Compound & Symmetry & Functional & Mean longitudinal polar phonon [meV] \\
\hline
Li$_{2}$S$_{4}$SnSr & I$\bar{4}$2m, #121 & r2SCAN meta-GGA & 35 \\
P$_{2}$S$_{6}$Te & R3, #146 & r2SCAN+rVV10 and r2SCAN & 28 \\
WSe2 & P63mc & r2SCAN+rVV10 and r2SCAN & 30 \\
Mg$_{3}$Nb$_{6}$O$_{11}$ & P$\bar{3}$m1, #164 & r2SCAN meta-GGA & 76 \\